[r2SCAN meta-GGA] MnPd₂As (I4/mmm, tetragonal): unit-cell volume = 121.3 Å³, number of atoms in the cell = 8
[r2SCAN meta-GGA] TaCuAl₂ (P4/mmm, tetragonal): unit-cell volume (4 atoms) = 58.69 Å³